rhombohedral Ni4Ga3Si (No. 146) | r2SCAN | unit cell volume (hexagonal axes, Z = 3): 285.8 Å³
orthorhombic Mn2ZnS3 (No. 71) | PET-OMat-S (machine-learned potential) (remark: not the ground state) | unit cell volume: 205.9 Å³ | number of atoms in the cell: 12
D03 Cu3Al | AM05 | volume of the conventional unit cell: 191.6 Å³ | number of formula units Z: 4 | volume per atom: 11.98 Å³
cubic thallium chloride (TlCl) (No. 225) | PBEsol | conventional cell volume (Z = 4): 253.6 Å³
tetragonal SrCaPd2Si2 (No. 99) | PET-OMat-S (machine-learned potential) | unit cell volume: 133.0 Å³ | number of formula units Z: 1
tetragonal InAl3P4 (No. 115) | PET-OMAD-S (machine-learned potential) | cell volume: 172.7 Å³ | number of formula units Z: 1
orthorhombic Sc2ZrPdCu2Al3 (No. 38) | AM05 | volume of the unit cell: 300.6 Å³ | number of formula units Z: 2
rhombohedral Co3Ge2S2 (No. 166) | PET-OMat-S (machine-learned potential) | volume of the unit cell (hexagonal axes, 21 atoms): 292.8 Å³ | volume per atom: 13.94 Å³